Within r2SCAN meta-GGA, Ag1 Sr1 Zn1(110) (Imm2) (outermost layer Sr, subsurface Ag and, on the other side, outermost layer Ag, subsurface Zn) is found to have a mean E_surf of 0.76 J/m^2 and a mean tensile surface stress averaged over in-plane directions of 0.5 N/m.
Au1 Co1 La8 Rh2 (P2/m) was studied in r2SCAN meta-GGA, where its product of resistivity and electron mean free path along the least favourable axis equals 46.5 ×10⁻¹⁶ Ω m².